First-principles data

SrPd2Ge [Pmmn, orthorhombic] / r²SCAN / Drude plasma frequency 4.26 eV / root-mean-square Fermi velocity 6.05 ×10⁵ m/s / ρ0 × λ 18.9 ×10⁻¹⁶ Ω m² / minimum plasma energy ħω_p 1.25 eV / maximum Drude plasma frequency 5.25 eV / resistivity × MFP along the best axis 12.8 ×10⁻¹⁶ Ω m²
FeRhSe4 [P2_1/c, monoclinic] / r²SCAN / net magnetization 0.00 μB/atom
ordered Ta0.75Nb0.25Ru3 [Im-3m, cubic] / HSE / isotropic aggregate VS 3.327 km/s / elastic-constant Debye temperature TD 455.6 K
Zn3Sb4O6F6 [I-43m], (100) surface, ending in half a plane of O2F2 over 2 Sb, from the bulk band edges / r²SCAN / E_vac − E_CBM 3.70 eV
Li2MnAlO4 [P2_1/c, monoclinic] / r2SCAN+U / principal EFG component Vzz at the Mn site 6.82 ×10²¹ V/m² / (Vxx − Vyy)/Vzz at the Mn site 0.21 / abs(CQ) for Mn 54.4 MHz / highest zero-field quadrupole resonance frequency of the Mn nuclei 16.2 MHz / principal EFG component Vzz at the Al site -1.78 ×10²¹ V/m² / (Vxx − Vyy)/Vzz at the Al site 0.60
ordered TaW0.2Mo0.8 [P4/mmm, tetragonal] / r²SCAN / shortest Ta–Mo bond length 2.78 Å / shortest Ta–W bond length 2.79 Å
K3Sb7O9S3 [P6_3, hexagonal] / r²SCAN / ratio of bulk to shear moduli (K/G) 2.18 / longitudinal elastic wave velocity (vl) 3.46 km/s / shear-wave speed cs 1.85 km/s / average sound velocity 2.06 km/s / θD 216 K / minimum lattice thermal conductivity 0.49 W/mK
Rb2LiAlH6 [P-3m1, trigonal] / GGA-PBEsol / bulk elastic modulus 20 GPa
I4_1/a CaWO4 (001)/P-4m2 Si3Ge (112) [diamond structure (110)] / r2SCAN+rVV10 / work of separation 0.582 J/m² / smallest cross-interface atomic separation 1.75 Å / interface dipole -1.31 eV
YNi4Ga8 [I4/mmm, tetragonal] / r²SCAN / Drude plasma frequency 4.45 eV / root-mean-square Fermi velocity 5.80 ×10⁵ m/s / ρ0 × λ 15.9 ×10⁻¹⁶ Ω m² / minimum plasma energy ħω_p 4.18 eV / maximum Drude plasma frequency 4.57 eV / resistivity × MFP along the best axis 15.5 ×10⁻¹⁶ Ω m²
V4MoS8 [P6_3/mmc, hexagonal] / r²SCAN (remark: metallic, and in good metals electrons carry most of the heat) / ratio of bulk to shear moduli (K/G) 1.20 / longitudinal elastic wave velocity (vl) 6.20 km/s / shear-wave speed cs 3.89 km/s / average sound velocity 4.28 km/s / θD 500 K / minimum lattice thermal conductivity 1.2 W/mK
Hf3InB5 [P-6m2, hexagonal] / GGA-PBEsol / computed band gap 0.00 eV